We ran GGA-PBE on Hf2O6Zr (space group P-3m1) (at a pressure of 5 GPa) and found that its calculated energy band gap is 3.56 eV. We ran GGA-PBEsol on SrMgF4 (space group Cmc21) and found that its calculated energy band gap is 6.80 eV. We ran HSE06 on BN (space group F-43m) and found that its calculated energy band gap is 5.81 eV. In the lab, it shows a band gap of 6.4 eV (zincblende, 300 K). When Li8O9Sb2 (space group P-1) is calculated with HSE06, the calculated energy band gap is 4.48 eV. When Y2InN3 (space group C2/m) is calculated with HSE06@PBE, the calculated energy band gap is 2.81 eV. When In2S3 (space group Cc) is calculated with GLLB-SC, the calculated energy band gap is 3.09 eV. As measured, In2S3 (β, I41/amd) has a band gap of 2.0 eV (direct). We ran r2SCAN+D4 on Cl3FS (space group I-42m) and found that its calculated energy band gap is 3.16 eV. We ran HSE06@PBE on As2Se3 (space group C2/m) (+2% uniaxial strain along [001]) (remark: doubtful: the k-points may have missed a band edge, or a crossing of bands) and found that its calculated energy band gap is 0.97 eV. When unstrained As2Se3 (amorphous) is measured, the optical gap is 1.76 eV (300 K, liquid quenched).